First-principles data

| formula | space group | method | remark | result |
|---|---|---|---|---|
| Mn$_2$CaO$_4$ | I4$_1$/a | r2SCAN | not the ground state | net moment 8.00 μB/formula unit |
| Cd$_2$SrBa | Fm-3m | PBE | - | total magnetic moment per formula unit 0.00 μB |
| Pt$_2$FeMo | P4/mmm | HISS | another spin order may be lower | total magnetic moment per formula unit 3.49 μB |
| L12 NiFe$_3$ | - | rSCAN | - | net magnetic moment 8.70 μB per formula unit |
| Cu$_4$V | C2/m | LDA | not the ground state | magnetic moment 0.00 μB per formula unit |
| Cu$_3$TlO$_2$ | P-3m1 | r²SCAN+U | - | net moment 0.00 μB/formula unit |
| SrCaGe | Pnma | r2SCAN | - | total spin moment 0.00 μB per formula unit |
| double perovskite DyBa$_2$SbO$_6$ | - | LDA | other calculations of this phase find no net moment | total magnetic moment 5.0 μB per formula unit |
| AlNaSe$_2$ | I4/mcm | PBE | - | total magnetic moment 0.00 μB per formula unit |
| Sn$_4$Mn$_4$InLi$_3$ | I4mm | rev-vdW-DF2 | another spin order may be lower | net moment 12.92 μB/formula unit |
| LuAm2TaO6 | P21/c | r2SCAN | - | magnetic moment per formula unit 0.00 μB |
| Ag$_5$Cr | Cmmm | PBEsol | another spin order may be lower | net moment per formula unit 4.30 μB |
| Lu2Ta3ReRu9Sn5 | I-4m2 | r2SCAN | - | total spin moment per formula unit 0.00 μB |
| B2 TiAu | Pm-3m | PBEsol | another spin order may be lower | magnetic moment per formula unit 0.74 μB |
| NdS (neodymium monosulfide) | Fm-3m | r2SCAN | other calculations of this phase find no net moment | total magnetic moment 3.58 μB per formula unit |
| L12 FePd$_3$ | Pm-3m | r2SCAN | doubtful | magnetic moment 4.43 μB/formula unit |
| CsAs$_3$F$_{10}$ | Pm | r2SCAN | - | magnetic moment 0.00 μB/formula unit |
| PdCoH$_2$ | R-3m | r2SCAN | - | net magnetic moment 0.00 μB/formula unit |
| OsNbSb | F-43m | r2SCAN | - | magnetic moment 0.00 μB/formula unit |
| MnPt | Pm-3m | PBEsol | not the ground state | total spin moment per formula unit 4.45 μB |
| PbSb | Fm-3m | optB86b-vdW | - | total magnetic moment 0.00 μB per formula unit |
| Ru$_2$PuSi$_2$ | I4/mmm | LDA | other calculations of this phase find no net moment | net moment per formula unit 5.02 μB |
| CsCu2Cl3 | Cmcm | r²SCAN+rVV10 | - | total spin moment 0.00 μB per formula unit |
| Fe4Pt2Pd3 | C2/m | HSE12s | - | total spin moment 14.98 μB per formula unit |
| L21 GaCo$_2$Hf | - | PBEsol | other calculations of this phase find no net moment | magnetic moment per formula unit 0.99 μB |
| Mn2PdCuN | P4/mmm | r2SCAN | - | magnetic moment per formula unit 0.00 μB |
| NpEuO$_4$ | C2/c | r2SCAN | - | total spin moment 8.00 μB/formula unit |
| Tl$_{12}$Cr$_2$Mo | Cm | PBE | another spin order may be lower | total magnetic moment 5.71 μB/formula unit |
| ZnLi$_2$SiS$_4$ | I-4 | HSE06 | - | magnetic moment per formula unit 0.00 μB |
| Fe$_2$Mn | Cmcm | r2SCAN | - | net magnetic moment 0.00 μB per formula unit |
| Chevrel-phase Mo$_3$Se$_4$ | - | PBEsol | - | total magnetic moment per formula unit 0.00 μB |
| Pd2MnAl | P4/mmm | r2SCAN | - | magnetic moment per formula unit 0.00 μB |